First-principles data

LDA predicts that tetragonal Mn2GeSe4 (101) (I-42m) (15.2 Å film) (remark: not the ground state) has a surface electron affinity χ of 5.31 eV.

HSE predicts that trigonal CaTiTeO6 (0001) (P312) (top layer a half layer of Ca, then 3 O, from the bulk band edges) has a surface electron affinity χ of 2.23 eV.

HSE predicts that monoclinic lanthanum phosphate (010) (P2_1/c) (top layer O, then O and LaPO, from the bulk band edges) has a surface electron affinity χ of 0.65 eV.

GGA-PBEsol gives tetragonal magnesium acetylide (100) (P4_2/mnm) (15.7 Å film) a surface electron affinity χ of 4.40 eV.

r²SCAN predicts that cubic ZnIr2S4 (110) (Fd-3m) (top layer ZnIrS2, then S, from the bulk band edges) has a surface electron affinity χ of 4.28 eV.

r²SCAN+U predicts that triclinic Fe7(PO4)6 (001) (P-1) (top layer O, then FeO, from the bulk band edges) has a surface electron affinity χ of 4.84 eV.

PBEsol+U predicts that monoclinic Na2TiO3 (001) (C2/c) (10.0 Å film) has a surface electron affinity χ of 1.32 eV.

HSE gives a sheet of CaPb2Br6 (C2/m) (1 layer) a surface electron affinity χ of 3.53 eV.

r²SCAN+rVV10 gives monoclinic C6H5Br3Se (010) (C2/c) (top layer 2 H, then 2 H, 4 C, C2H2, C2H2 and 4 C, from the bulk band edges) a surface electron affinity χ of 3.50 eV.

r²SCAN+rVV10 predicts that tetragonal Cd4TeSe2S (110) (I-42m) (top layer Cd, then 2 Se, from the bulk band edges) has a surface electron affinity χ of 4.79 eV.

HSE predicts that the (20-1) surface of InSb2S4F (C2/m) (ending in F over In, from the bulk band edges) has a surface electron affinity χ of 4.67 eV.

r²SCAN gives orthorhombic calcium orthostannate (111) (Pbam) (top layer 2 O, then CaO, from the bulk band edges) a surface electron affinity χ of 2.02 eV.